Task: estimate the r²SCAN result for the (100) surface of Y$_2$Be$_2$SiO$_7$ (P$\bar{4}$2$_1$m, no. 113) (d$_{slab}$ = 10.9 Å).
Answer: surface electron affinity χ 1.2 eV

Task: estimate the r²SCAN+U result for the (100) surface of Rb8Fe2O7 (P21/c) (ending in O over Rb, from the bulk band edges).
Answer: surface electron affinity χ 0.5 eV

Task: estimate the rev-vdW-DF2 result for the (010) surface of HgTl$_2$Se$_2$ (Pbam, no. 55) (d$_{slab}$ = 22.8 Å).
Answer: surface electron affinity χ 4.4 eV

Q: What does HISS+SOC give for the (010) surface of GaIn$_2$BiS$_6$ (P2$_1$/m, no. 11) (d$_{slab}$ = 5.7 Å)?
A: The surface electron affinity χ is 4.7 eV.

Q: What does r²SCAN+rVV10 give for the (1$\bar{1}$1) surface of C$_{24}$H$_{28}$B$_2$CaN$_{16}$O$_2$ (P$\bar{1}$, no. 2) (top layer H (out of CH$_2$), then CN (out of C$_2$H$_2$N), H, C$_2$H$_2$N, CH$_2$ (out of C$_2$H$_2$N), H, C$_2$N, H, CH (out of CH$_2$) and HO, from the bulk band edges)?
A: The surface electron affinity χ is 2.0 eV.

Q: What does HSE06@PBE give for a sheet of InTe (on the lattice of InSe)?
A: The electron affinity χ is 3.4 eV.

Q: What does r²SCAN give for the (001) surface of CdCu$_2$SiSe$_4$ (I$\bar{4}$2m, no. 121) (top layer half a plane of Cu, then 2 Se, from the bulk band edges)?
A: The surface electron affinity χ is 4.1 eV.

Q: What does HSE give for the (100) surface of Al$_2$SiO$_4$F$_2$ (Pnma, no. 62) (top layer half a plane of O$_2$F$_4$, then 2 Al, from the bulk band edges)?
A: The surface electron affinity χ is 3.4 eV.

Q: What does HSE give for the (101) surface of caesium chromate (Pnma, no. 62) (top layer O, then O, from the bulk band edges)?
A: The surface electron affinity χ is 2.7 eV.

Q: What does r²SCAN+U give for the (0 1 0) surface of MnAlTeO6 (C2/c) (Al-terminated, with 2 O and TeO2 beneath, from the bulk band edges)?
A: The surface electron affinity χ is 5.8 eV.

Q: What does HSE give for the (11-20) surface of Nd3FeGaSe7 (P63) (ending in Nd over Nd and Se, from the bulk band edges) (remark: 4f levels left out)?
A: The surface electron affinity χ is 2.2 eV.

Task: estimate the HSE result for the (010) surface of NaCaMn2(HPO4)2(PO4) (C2/c) (ending in Na over half a plane of H4O4 and 2 O, from the bulk band edges).
Answer: surface electron affinity χ 1.1 eV

Task: estimate the r²SCAN result for the (111) surface of Sr2PbO4 (Pbam) (ending in 2 O over Sr, from the bulk band edges).
Answer: surface electron affinity χ 3.0 eV

Q: What does r²SCAN give for the (10$\bar{1}$0) surface of zinc(II) sulfide (P6$_3$mc, no. 186) (top layer Zn$_5$S$_5$, then Zn$_6$S$_6$, from the bulk band edges)?
A: The surface electron affinity χ is 3.8 eV.
When ZnS (cubic, F-43m) is measured, the surface electron affinity is 3.9 eV (298 K).

Task: estimate the HSE result for the (10$\bar{1}$1) surface of Bi$_2$Ca$_2$Sr (P$\bar{3}$m1, no. 164) (top layer Ca, then Bi, from the bulk band edges).
Answer: surface electron affinity χ 2.0 eV

Task: estimate the HSEsol result for the (110) surface of CoCaNaH$_6$ (F$\bar{4}$3m, no. 216) (d$_{slab}$ = 4.9 Å).
Answer: surface electron affinity χ 1.6 eV

Q: What does HSE give for lead replacing antimony (PbSb) in a sheet of CoSb$_2$O$_3$Br$_2$ (doped with 25% lead) (remark: not the ground state; doubtful)?
A: The electron affinity χ is 5.0 eV.

Task: estimate the r²SCAN result for the (100) surface of CdZnGe2As4 (I-4) (ending in 2 As over CdZnGe2, from the bulk band edges).
Answer: surface electron affinity χ 4.6 eV

Task: estimate the HSE result for the (010) surface of Zn$_2$SrCs$_2$Se$_4$ (C2/m, no. 12) (d$_{slab}$ = 4.2 Å).
Answer: surface electron affinity χ 2.2 eV